formula, space group, method, result
CaNiPdGa2, I-4m2, r²SCAN, Ca 3d partial density of states at the Fermi level per eV per Ca atom 0.35; Ni 3d partial density of states at the Fermi level per eV per Ni atom 0.68; Pd 4d partial density of states at the Fermi level per eV per Pd atom 0.29; Ga 4s partial density of states at the Fermi level per eV per Ga atom 0.043; Ga 4p partial density of states at the Fermi level per eV per Ga atom 0.48
MgZr3N, Pm-3m, r²SCAN, Zr 4d partial density of states at the Fermi level per eV per Zr atom 0.68; N 2p partial density of states at the Fermi level per eV per N atom 0.058